{"formula": "Se", "sg": "C2", "xc": "LDA", "remark": "doubtful: it relaxed to a cell whose proportions differ from the given one's by over 8%", "unit-cell volume [Å³]": 138.4, "number of atoms in the cell": 6}
{"formula": "Mg5Au2Zn5", "sg": "Pm", "xc": "PBE", "unit-cell volume [Å³]": 220.0, "number of formula units Z": 1}